{"compound": "In2GaAlO6", "space_group": "Cm, #8", "method": "PBEsol", "conventional cell volume [Å³]": 225.0, "number of formula units Z": 2}
{"compound": "Cu2Sc2STe3", "space_group": "C2, #5", "method": "HSE06", "unit cell volume [Å³]": 376.2, "number of formula units Z": 2, "volume per atom [Å³]": 23.52}
{"compound": "BaSr3Pt3Au2", "space_group": "Cmcm, #63", "method": "r²SCAN", "volume of the unit cell (36 atoms) [Å³]": 978.1}
{"compound": "LiMgSc8Cu2Zn4", "space_group": "P2/m", "method": "PET-OMat-S (machine-learned potential)", "unit cell volume (16 atoms) [Å³]": 305.0}
{"compound": "AgBaIrH6", "space_group": "F-43m, #216", "method": "PET-MAD-S 1.6 (machine-learned potential)", "volume of the unit cell (Z = 4) [Å³]": 443.1}
{"compound": "ScAl4BN6", "space_group": "P3m1, #156", "method": "PBEsol", "unit cell volume (12 atoms) [Å³]": 124.1}
{"compound": "Gd2TiAlO6", "space_group": "P4/mmm, #123", "method": "SevenNet-l3i5 (machine-learned potential)", "unit cell volume (Z = 1) [Å³]": 111.8}
{"compound": "SrIn2H2", "space_group": "P-3m1, #164", "method": "HSE06", "unit cell volume (Z = 1) [Å³]": 98.71, "volume per atom [Å³]": 19.74}